| Formula | Symmetry | Functional | Remark | Result |
|---|---|---|---|---|
| pyroxene NaMnGe2O6 | - | r2SCAN+U | - | volume of the conventional unit cell (40 atoms) 464.8 Å³ |
| rhombohedral Sb | R-3m, No. 166 | LDA | - | unit-cell volume (hexagonal axes, 12 atoms) 373.5 Å³; volume per atom 31.12 Å³ |
| LiNbO3-type ZnSnO3 | - | PBE | - | cell volume (hexagonal axes) 350.6 Å³; number of formula units Z 6 |
| tetragonal La2CdZnSb2O2 | P-4m2, No. 115 | BEEF-vdW | - | unit cell volume 184.2 Å³; number of atoms in the cell 8; volume per atom 23.03 Å³ |
| cubic Co2BeAl | Fm-3m, No. 225 | PBEsol | - | volume of the conventional unit cell (16 atoms) 159.4 Å³ |
| orthorhombic ScNbB3 | Cmcm, No. 63 | PET-MAD-S 1.6 (machine-learned potential) | - | unit cell volume 211.8 Å³; number of formula units Z 4; volume per atom 10.59 Å³ |
| orthorhombic La2Cu2O5 | Pbam, No. 55 | r2SCAN | - | unit-cell volume (18 atoms) 223.2 Å³ |
| tetragonal LaSnO | P4/nmm, No. 129 | HSE06 | - | cell volume 139.8 Å³; number of atoms in the cell 6 |
| tetragonal LaFeAl2O6 | P4/mmm, No. 123 | r2SCAN | not the ground state | unit cell volume (10 atoms) 101.1 Å³; volume per atom 10.11 Å³ |
| Cu2InCrSe4 | Pm | r2SCAN | - | unit-cell volume 165.4 Å³; number of formula units Z 1 |
| orthorhombic TaNb3N4 | Pmm2, No. 25 | PET-MAD-S 1.6 (machine-learned potential) | - | conventional cell volume (8 atoms) 87.06 Å³ |
| rhombohedral Tl3AsO3 | R3m, No. 160 | rSCAN | - | volume of the conventional unit cell (hexagonal axes, Z = 3) 441.3 Å³ |